DFT results

crystal & symmetry & method & mean first-shell distance at the I site [angstrom] \\
\hline
Cl1 I1 & P2$_1$/c & r2SCAN+D3(BJ) & 2.594 \\